Simulation summary

We ran r2SCAN meta-GGA on Sr2SiO4 [P2_1/m] and found that its calculated direct gap E_g^dir is 5.30 eV.
We ran r2SCAN meta-GGA on the (10-10) facet of PtBe4Al [P-6m2] and found that its surface energy σ is 1.44 J m-2.
When MgAlB4 [Immm] is calculated with r2SCAN meta-GGA, the ε′(633 nm) is -2.7 and the imaginary dielectric function ε_2(633 nm) is 3.8.
We ran r2SCAN+U on Fe6Ti4O15 [P-1] and found that its volume magnetization μ_0M is 0.71 T.
When hole transport in As2Te5 [C2/m] is calculated with HSE06 + spin-orbit coupling, the maximum PF/τ at 900 K with a Seebeck coefficient of at least 100 μV/K in magnitude is 21 ×10¹⁰ W/(m K² s).
When Rb2LaGdO4 [P-3m1] is calculated with r2SCAN meta-GGA, the average electron effective mass is 0.81 m_e.
When La4GaTeS2 [P2/m] is calculated with r2SCAN+rVV10, the closest La–S contact distance is 2.94 angstrom, the closest La–Ga contact distance is 3.08 angstrom and the closest La–Te contact distance is 3.17 angstrom.
We ran HSE06 with spin-orbit coupling where it matters, over all directions on MgGaAlON2 [Cmc2_1] and found that its average electron effective mass is 0.28 m_e.
When CoMnCr4O8 [F-43m] (temperature: 300) is calculated with r2SCAN+U, the 4-phonon to total scattering rate ratio τ_4ph⁻¹/τ_tot⁻¹ for heat-carrying modes (phonon BTE, r2SCAN+U, 300 K) is 3.0 % and the phonon mean free path at 50% cumulative lattice thermal conductivity at 300 K (BTE, r2SCAN+U) is 178.3 nm.
We ran r2SCAN meta-GGA on Cs2NpO4 [I4/mmm] and found that its E above hull is 0.0 meV atom⁻¹, its cohesive energy E_c is 5.14 eV per atom, its density ρ is 6.58 g/cm³ and its formation energy with SOC is -2.733 eV per atom. In the lab, Cs2NpO4 (I4/mmm) shows a formation enthalpy of -1788.1 kJ/mol (298.15 K).
We ran r2SCAN meta-GGA on Zr4Fe4Si7 [I4/mmm] and found that its unscreened free-carrier plasma energy ħω_p is 1.59 eV, its lowest principal unscreened plasma frequency is 1.32 eV, its position of the lowest plasmon resonance is 19.90 eV, its α_s (opaque sample) is 47 %, its T_vis of a 10 nm film is 24 % and its hyperbolic bandwidth is 0.00 eV.
When V3GaC [Pm-3m] (on the lattice of Ti3GaC) is calculated with DFT (PBEsol), the magnetic moment is 0.40 μB per atom.
When ZrHf4Co [P4/mmm] (-1.2% uniaxial strain along [001]) is calculated with HSE06 hybrid DFT, the N(E) within ~0.2 eV of E_F is 0.759 states/eV per atom.
When ferberite (FeWO4) [P2/c] is calculated with GW (G0W0 from r2SCAN), the calculated direct gap E_g^dir is 1.17 eV, the calculated band gap including spin-orbit coupling is 1.11 eV, the quasiparticle weight at the valence band maximum is 0.58 and the renormalisation factor Z at the conduction-band minimum is 0.72.
When Pmc21 AlGaN2(110) [wurtzite (10-10)] on P63/mmc GaSe(0001) is calculated with r2SCAN+rVV10, the work of separation W_sep is 0.37 J m-2, the minimum distance across the interface d_min is 3.31 angstrom and the dipole potential step across the interface is 0.25 eV.
When the (111) facet of PuRh3 [Pm-3m] (9.1 Å film) is calculated with r2SCAN meta-GGA, the WF is 3.88 eV.
When La2ScSi2 [Immm] is calculated with r2SCAN meta-GGA, the heat of formation is -0.72 eV per atom.
We ran DFT-LDA on Zn8S5Se2Te [P3m1] (remark: doubtful: it includes the strain energy of another functional's geometry) and found that its heat of formation is -0.68 eV per atom.
We ran r2SCAN + spin-orbit coupling on Ce(AsO4)Br [C2/m] and found that its valence-band spin-splitting energy is 0.00 meV, its spin-splitting parameter α of the valence band is 0.00 eV Å, its spin splitting Δ_CB is 0.00 meV and its spin-splitting coefficient α_CB is 0.00 eV Å.
We ran derived from HSE06, and from the study of self-trapping (r2SCAN, with the carrier's self-interaction removed), with any spin-orbit correction on Na12V4O15(O2) [P1] and found that its calculated bandgap with any SOC correction, minus the depth of the hole polaron level is 2.27 eV.
When ZrMn2Zn3 [P4/mmm] is calculated with DFT (PBEsol), the average volume per atom is 14.7 Å^3/atom.
We ran r2SCAN meta-GGA on Ce3Si2 [P4/mbm] and found that its smallest silicon–silicon separation d_min is 2.44 angstrom and its closest Ce–Si contact distance is 3.14 angstrom.
When Mn2GaGe [Fm-3m] is calculated with r2SCAN meta-GGA, the softest optical mode frequency at q = 0 (negative if unstable) is 130.5 cm^-1.
When Ag2GeS3 [Cc] is calculated with r2SCAN meta-GGA, the largest component of the Pockels tensor is 7.66 pm/V, the maximum electro-optic figure of merit n³r is 159 pm/V and the max. EO figure of merit n³r/ε_r (ε_r parallel to the field) is 15.4 pm/V.